Crystal & Symmetry & Theory & Highest longitudinal-optic (LO) polar mode frequency [cm⁻¹] \\
\hline
orthorhombic Cs$_{3}$PO$_{4}$ & Pnma, no. 62 & r2SCAN & 1034 \\
Tm2S3 & R-3c & r2SCAN & 340 \\
hexagonal MgCN$_{2}$ & P6$_{3}$/mmc, no. 194 & r2SCAN & 2284 \\
LuCuB5O10 & Ibam & r²SCAN and HSE06 & 1554 \\
Sr4BiSbO & I4mm & r²SCAN and r²SCAN+rVV10 & 333 \\
trigonal Sc$_{4}$In$_{2}$O$_{9}$ & P$\bar{3}$c1, no. 165 & r2SCAN & 692 \\
SrCoF5 & C2/c & r²SCAN+U and HSE06 & 685 \\
CsIOF4 & Pnma & r2SCAN & 900 \\
AuCrSnS3 & #63 & r²SCAN and PBEsol+U & 367 \\
monoclinic CaScF$_{5}$ & C2/c, no. 15 & r2SCAN & 674 \\
BaAlSi4O3N5 & Cmc21 & r2SCAN & 1193 \\
rhombohedral CaSn(H$_{2}$PO$_{2}$)$_{6}$ & R$\bar{3}$, no. 148 & r²SCAN and r²SCAN+rVV10 & 2492 \\
β-MnSe & - & r²SCAN and HSE06 & 259 \\
monoclinic C$_{10}$H$_{24}$BrN$_{2}$NaO$_{5}$ & C2, no. 5 & r²SCAN and r²SCAN+rVV10 & 3475 \\
Ag6NiF8 & R-3 & r²SCAN+U and HSE06 & 425 \\
orthorhombic SrCu$_{3}$O$_{4}$ & Cmmm, no. 65 & r²SCAN and HSE06 & 679 \\